1. Cr$_4$CuGeS$_8$ (F$\bar{4}$3m, cubic): DFT-r2SCAN magnetization 0.52 T, degree of spin polarisation at the Fermi energy -9 %
2. N$_2$SnU$_2$ (I4/mmm, tetragonal): DFT-r2SCAN electric field gradient V$_{zz}$ at Sn -13.3 ×10²¹ V/m², quadrupole asymmetry parameter for tin 0.00, electric field gradient V$_{zz}$ at N 0.22 ×10²¹ V/m², quadrupole asymmetry parameter for nitrogen 0.00, absolute value of eQV_zz/h at the nitrogen nucleus 0.111 MHz, highest N NQR frequency 0.083 MHz
3. ZrNbMo2N4 (Pmm2): TM (remark: doubtful: it includes the strain energy of another functional's geometry) formation energy from the elements -1.0 eV/atom
4. C$_{14}$H$_8$Cu$_2$N$_6$O (C2/c, monoclinic), copper vacancy (V$_{\mathrm{Cu}}$), in equilibrium with the host's decomposition products: r2SCAN+rVV10 with HSE06 band edges (remark: further charges may be stable) defect formation enthalpy with the Fermi energy at midgap 2.48 eV
5. AlIn$_2$Te$_4$ (I$\bar{4}$, tetragonal): DFT-r2SCAN mean density of states in a window of roughly ±0.2 eV centred on E$_F$ 0.332 states/eV per atom
6. Ba$_4$S$_5$Se$_3$Si$_2$ (P1, triclinic): DFT-PBEsol m$_e$* 0.55 mₑ
7. Ni$_2$PtV (I4/mmm, tetragonal): DFT-r2SCAN imaginary part of the dielectric constant due to interband transitions at 3 eV 19, imaginary part of the dielectric constant due to interband transitions at 5 eV 6.0
8. Y2NiSn4 (Amm2): DFT-r2SCAN g(E$_F$) 0.37 per eV per atom
9. Al$_2$Ba$_3$Ge$_3$ (Cmcm, orthorhombic): DFT-r2SCAN spectral reflectance R(λ) at 450 nm 50 %, spectral reflectance R(λ) at 550 nm 48 %, spectral reflectance R(λ) at 633 nm 48 %, spectral reflectance R(λ) at 650 nm 47 %
10. Ni$_2$Si$_2$Sr (I4/mmm, tetragonal): DFT (LDA) mean density of states in a window of roughly ±0.2 eV centred on E$_F$ 0.595 states/eV per atom
11. CaCu3Cr4O12 (Im-3): r2SCAN+U formation energy from the elements -1.9 eV/atom
12. CuEuFeO$_5$Ra (P4mm, tetragonal): r2SCAN+U shortest Fe–O bond length 1.85 Å, shortest Cu–O bond length 1.96 Å, shortest Eu–O bond length 2.42 Å, shortest Ra–O bond length 2.80 Å
13. Cd$_2$Ir (Fm$\bar{3}$m, cubic): vdW-DF-C09 cell volume per atom 21 Å3/atom
14. AlBiCa$_2$O$_6$ (P2$_1$/c, monoclinic): DFT-r2SCAN E above hull 16 meV atom⁻¹, crystal binding energy relative to isolated atoms 5.22 eV/atom, density ρ 5.84 g/cm3, formation energy with SOC -2.460 eV/atom
15. ordered Hf$_{0.5}$Ti$_{0.5}$O$_2$ (I4$_1$/a, tetragonal), titanium interstitial (Ti$_{\mathrm{i}}$): r2SCAN with HSE06 band edges (remark: further charges may be stable) zero-phonon line (ZPL) for hole capture at q = +3 3.19 eV, reorganization energy for hole capture by the q = +3 defect 0.79 eV, average phonon energy for hole capture in charge state +3 79 meV, classical hole capture barrier (q = +3) 1.83 eV, peak photon energy emitted if hole capture by the +3 charge state is radiative 2.40 eV, luminescence band width at 300 K for capture of a hole by the defect with charge +3 0.61 eV
16. Ag$_2$Mn$_3$O$_8$ (C2/m, monoclinic): r2SCAN+U plasma energy ħω_p 0.88 eV, √⟨v_F²⟩ 1.27 ×10⁵ m/s, ρλ 86.8 ×10⁻¹⁶ Ω m², minimum plasma frequency 0.72 eV, ω$_p$,max 1.14 eV, ρλ along the most favorable axis 56.0 ×10⁻¹⁶ Ω m²
17. NaLaMgPoO6 (P21/m): DFT-r2SCAN E above hull 10 meV atom⁻¹, crystal binding energy relative to isolated atoms 4.76 eV/atom, density ρ 6.33 g/cm3, formation energy with SOC -2.092 eV/atom
18. Ba4Nb1.25Ta0.75O9 (P63/m), random alloy: DFT-r2SCAN cell volume per atom 18 Å3/atom
19. La$_4$Se$_8$SrY$_3$ (R$\bar{3}$m, rhombohedral): r2SCAN+rVV10 spectral reflectance R(λ) at 450 nm 9 %, spectral reflectance R(λ) at 550 nm 30 %, spectral reflectance R(λ) at 633 nm 41 %, spectral reflectance R(λ) at 650 nm 45 %
20. Ag$_4$Ba$_2$GaSn$_3$ (P$\bar{4}$m2, tetragonal): DFT-r2SCAN width of the energy range where the principal components of Re ε differ in sign 0.00 eV, mean imaginary part of the interband dielectric function from 800 to 2500 nm 28
21. Al$_2$CaPd$_4$Zn (R$\bar{3}$m, rhombohedral): DFT-r2SCAN second-order elastic constant C$_{11}$ 189 GPa, second-order elastic constant C$_{12}$ 97.5 GPa, second-order elastic constant C$_{13}$ 57.1 GPa, second-order elastic constant C$_{33}$ 82.4 GPa, second-order elastic constant C$_{44}$ 35.0 GPa, second-order elastic constant C$_{14}$ -15.9 GPa
22. a-SiO$_2$-P$_2$O$_5$ (molar ratio 93:7): r2SCAN+rVV10 (remark: a learned potential made the glass; the cells have voids) harmonic heat capacity at 100 K 0.260 J g⁻¹ K⁻¹, harmonic heat capacity at 150 K 0.407 J g⁻¹ K⁻¹, harmonic heat capacity at 200 K 0.533 J g⁻¹ K⁻¹, harmonic heat capacity at 250 K 0.639 J g⁻¹ K⁻¹, harmonic heat capacity at 300 K 0.730 J g⁻¹ K⁻¹, harmonic heat capacity at 400 K 0.869 J g⁻¹ K⁻¹
23. AlLa$_2$OSr (P4/mmm, tetragonal), neutral antisite strontium on the aluminum sublattice (Sr$_{\mathrm{Al}}$), 30-atom simulation cell, with respect to the elemental phases: PET-OMAD-S (machine-learned potential) E$_{form}$ 2.1 eV
24. aluminum phosphide (110)/copper indium sulfide (110) heterojunction: DFT-HSE06 (remark: this method missed its lab check) CBO (film − the substrate) 0.68 eV
25. Cl$_6$InMnNa (P4$_2$nm, tetragonal): r2SCAN+U+rVV10 Bader volume averaged over Na sites 8.5 Å^3, Bader volume averaged over Mn sites 11.5 Å^3, Bader volume averaged over In sites 13.7 Å^3, Bader volume averaged over Cl sites 30.4 Å^3
26. WMo3S7Se (P3m1): HSE06+D3(BJ) calculated E$_{gap}$ 1.0 eV
27. Zn3BeS4 (I-42m), Zn vacancy, site 2a at 0 0 0: DFT-HSE06 (remark: further charges may be stable) (-/2+) charge transition level above the VBM 0.80 eV, (-/2+) charge transition level below the CBM 3.20 eV, (2-/-) charge transition level above the VBM 1.08 eV, (2-/-) charge transition level below the CBM 2.92 eV
28. lanthanum copper oxyselenide (100)/BaAgP(11$\bar{2}$0) heterojunction: r2SCAN+rVV10 with HSE06 band edges VBO (film − the substrate) -0.96 eV, CBO (film − the substrate) 0.93 eV
29. AlGaSe$_6$Zn$_3$ (R3m, rhombohedral): BEEF-vdW calculated E$_{gap}$ 0.0 eV
30. C$_{13}$H$_{16}$N$_4$O$_4$S (P$\bar{1}$, triclinic): r2SCAN+rVV10 electric field gradient V$_{zz}$ at S 21.3 ×10²¹ V/m², quadrupole asymmetry parameter for sulfur 0.46, absolute value of eQV_zz/h at the sulfur nucleus 35.8 MHz, highest S NQR frequency 18.5 MHz
31. P-43m Cu3NbS4(110) on F-43m InSb(110): r2SCAN+rVV10 with HSE06 band edges VBO (film − the substrate) -1.11 eV, CBO (film − the substrate) 1.38 eV
32. Ba$_3$MnO$_9$Sn$_2$ (P$\bar{3}$m1, trigonal): r2SCAN+U and HSE06 frequency of the strongest IR mode 238 cm-1, intensity of the strongest infrared line 5669 km/mol, summed IR intensity ΣI_IR 16181 km/mol, highest polar LO phonon frequency 760 cm-1